DFT results

| crystal | space group | system | theory | result |
|---|---|---|---|---|
| tetragonal Cr2 Rh3 | I4/mmm | under +6.75% shear between [110] and [001] | r²SCAN | mean nearest-neighbor separation 2.488 Å; shortest Rh–neighbor distance in the first coordination shell 2.478 Å; longest Rh bond length in the first coordination shell 3.000 Å |
| Ti4Nb2CN5 | C2/m | - | r²SCAN | lattice parameter along the a axis 10.13 Å; length of lattice vector b 3.039 Å; lattice constant c 8.632 Å |
| rock-salt SnTe | Fm-3m | Te 3d core level, reference: NiTe2, in space group 164 | r²SCAN | binding energy relative to the Fermi level 573.25 eV; core-level ΔE$_b$ 0.63 eV; initial-state contribution to the core-level shift -0.05 eV; final-state contribution to the core-level shift 0.68 eV |
| tetragonal Be1 Cu1 Ga1 Hg1 Te4 | I$\bar{4}$ | - | r²SCAN+rVV10 | net magnetization 0.00 μB/atom |
| orthorhombic Ni3 Rb2 S4 | Fmmm | - | r²SCAN | rms vibrational amplitude of rubidium along a single axis at T = 298 K 0.148 Å; rms vibrational amplitude of nickel along a single axis at T = 298 K 0.112 Å; rms vibrational amplitude of sulfur along a single axis at T = 298 K 0.119 Å |
| tetragonal aluminum antimonide (AlSb) | P4$_2$/mnm | at T = 300 K | r²SCAN+rVV10 | Λ$_{median}$ of heat-carrying phonons 100 nm; median group speed of heat-conducting phonon modes 2.1 km/s; thermal-conductivity-weighted median phonon lifetime 39 ps |
| monoclinic Bi1 Rh1 Sr1 | P2$_1$/c | - | r²SCAN+rVV10 | average volume of strontium atoms by Bader partitioning 20.8 Å3; average volume of rhodium atoms by Bader partitioning 26.9 Å3; average volume of bismuth atoms by Bader partitioning 33.8 Å3 |
| monoclinic lanthanum zirconate (La$_2$Zr$_2$O$_7$) | C2/m | La antisite on the Zr site ($\mathrm{La_{Zr}}$), in the growth environment that most promotes this defect | r²SCAN with HSE06 band edges | E$_f$(q = +2, E$_F$ = E$_{VBM}$) 0.44 eV; E$_f$(q = +1, E$_F$ = E$_{VBM}$) 1.22 eV; E$_f$(q = 0, E$_F$ = E$_{VBM}$) 2.03 eV; E$_f$(q = -1, E$_F$ = E$_{VBM}$) 3.49 eV |
| triclinic Ca2 O10 Si2 Sn1 Ti1 | P$\bar{1}$ | Sb-on-Sn substitution ($\mathrm{Sb_{Sn}}$) | r²SCAN with HSE06 band edges | (0/+) donor level above the valence band 3.87 eV; (0/+) donor level below the conduction band 1.18 eV |
| orthorhombic Ge1 S1 Se3 Zr1 | Cmc2$_1$ | - | r²SCAN+rVV10 | vibrational contribution to the free energy at 50 K 32 meV per atom; vibrational contribution to the free energy at 100 K 28 meV per atom; vibrational contribution to the free energy at 200 K 9 meV per atom; vibrational contribution to the free energy at 298 K -20 meV per atom; vibrational contribution to the free energy at 600 K -153 meV per atom; vibrational contribution to the free energy at 1000 K -389 meV per atom |
| rhombohedral ordered PbGeS$_{0.5}$Te$_{1.5}$ | R3m | - | LDA | lowest zone-center optical phonon frequency (negative if imaginary) 38.52 cm-1 |
| orthorhombic Al4 Ca1 Pt1 | Pmma | - | r²SCAN | ρλ product along the least favorable axis 35.5 ×10⁻¹⁶ Ω m² |
| monoclinic C$_{24}$H$_{28}$O$_{11}$S$_2$ | C2 | - | r²SCAN+rVV10 | CBM effective mass 6.80 mₑ |
| orthorhombic Bi2 Ca1 S4 | Pnma | - | r²SCAN+rVV10 | principal EFG component V$_{zz}$ at the Ca site 0.88 ×10²¹ V/m²; η$_Q$(Ca) 0.60; Ca quadrupolar coupling magnitude 0.867 MHz; highest Ca NQR frequency 0.179 MHz |
| monoclinic Na2 O6 Pt1 Rh2 | C2/m | - | r²SCAN | average volume of sodium atoms by Bader partitioning 8.0 Å3; average volume of platinum atoms by Bader partitioning 13.2 Å3; average volume of rhodium atoms by Bader partitioning 12.5 Å3; average volume of oxygen atoms by Bader partitioning 12.6 Å3 |
| tetragonal C1 Co4 Mn2 Zn2 | I4/mmm | - | r²SCAN + spin-orbit coupling | μ$_{orb}$ of Co (spins ∥ c) 0.047 μB; μ$_{orb}$ of C (spins ∥ c) -0.002 μB; orbital magnetic moment of cobalt with spins along the a axis 0.071 μB; orbital magnetic moment of carbon with spins along the a axis -0.001 μB |